Simulation summary

r²SCAN shifted to the HSE06 gap predicts that silver phosphate (space group C2/c) has a calculated absorption onset relative to the band gap of 0.99 eV, a direct absorption onset at α = 10 μm⁻¹ of 3.58 eV, a coefficient of direct absorption for 589 nm light of 0.00 per μm and a photovoltaic efficiency limit of a 0.5 μm film from direct optical transitions of 6.2 %. DFT-r2SCAN predicts that AuScAs2O7 (space group C2) has a me* (DOS) of 0.55 m₀, a 300 K effective density of conduction-band states NC of 1e+19 cm^-3, an energy offset of the second conduction band from the first of 1.56 eV, a valence-band hole effective mass of 4.8 m₀, a density of states effective mass of holes of 8.3 m₀ and a NV (300 K) of 5.9e+20 cm^-3. r²SCAN+rVV10 gives HgSnS (space group Cmcm) (remark: has imaginary modes; without LO-TO splitting) a maximum zone-center phonon frequency (no LO-TO splitting) of 265 1/cm. r²SCAN+rVV10 gives an orthorhombic Ta5B6 (010)/orthorhombic Ag2O3 (110) junction a shortest film–substrate distance of 1.26 Å. r²SCAN+U+rVV10 shifted to the HSE06 gap predicts that β-titanium tribromide has a calculated absorption onset relative to the band gap of 0.11 eV, a direct absorption onset at α = 10 μm⁻¹ of 3.66 eV, a coefficient of direct absorption for 589 nm light of 0.00 per μm and a photovoltaic efficiency limit of a 0.5 μm film from direct optical transitions of 6.9 %. DFT-r2SCAN predicts that Ti5CuGa3 (space group P63/mcm) has a mean Bader basin volume V_Bader of Ti of 12.0 Å³, a mean Bader basin volume V_Bader of Cu of 16.1 Å³ and a mean Bader basin volume V_Bader of Ga of 21.4 Å³. r²SCAN+rVV10 gives Li4ErTm3Te8 (space group R-3m) (remark: 4f levels left out) a distance to the convex hull of 3 meV atom⁻¹, a theoretical density of 6.46 g/cm^3 and a heat of formation with spin-orbit effects included of -1.491 eV atom⁻¹. r²SCAN+U gives NiIrO4 (space group Cmmm) an interband contribution to ε2 at 3 eV of 4.5 and an interband contribution to ε2 at 5 eV of 3.0. DFT-r2SCAN predicts that dinickel boride (space group P-1) has a real part of the dielectric function at 633 nm of -2.5 and an imaginary part of the dielectric constant at a wavelength of 633 nm of 19. DFT-HSE06 predicts that yttrium at the aluminum position neighboring zinc at the aluminum position (Y(Al)–Zn(Al)) in alpha-alumina has an Eb (EF at the VBM, positive means attraction) of 0.13 eV, an Eb (EF at midgap, positive means attraction) of 0.08 eV, an Eb (EF at the CBM, positive means attraction) of 0.08 eV and an Eb (neutral pair from neutral constituents, positive means attraction) of 0.32 eV. DFT-r2SCAN predicts that CaTi2O5 (space group Pbam) has a bulk elastic modulus of 142 GPa. DFT-r2SCAN predicts that the (01-12) surface of AgRuO3 (space group R-3) (O-terminated, with O beneath) has a m_loc of the uppermost Ru sites of 0.33 μ_B. DFT-r2SCAN predicts that Y3Ru2Sn (space group P4/mmm) has a real part of the dielectric function at 633 nm of -2.0 and an imaginary part of the dielectric constant at a wavelength of 633 nm of 16. DFT-r2SCAN predicts that Pd7P3 (space group R-3) has an interband contribution to ε2 at 3 eV of 9.7 and an interband contribution to ε2 at 5 eV of 7.8. r²SCAN and r²SCAN+rVV10 gives 3R-WS2 (space group R3m) a static εr of 11. DFT (LDA) gives CaBiTe3 (space group C2/m) (remark: doubtful: it includes the strain energy of another functional's geometry) a ΔHf of -0.5 eV atom⁻¹.